Task: estimate the GGA-PBEsol result for lanthanum fluoride (P6$_{3}$/mmc) (uniaxial [0001] strain of -1%).
Answer: onset of strong absorption (10 per μm) 6.744 eV, reflectance at 589 nm 7.528 %, refractive index at 589 nm 1.756, extinction coefficient at 589 nm 0.000, refractive index at 193 nm 2.150 and extinction coefficient at 193 nm 0.009
Experiment gives unstrained LaF3 (P-3c1) a refractive index of 1.6 (approximate).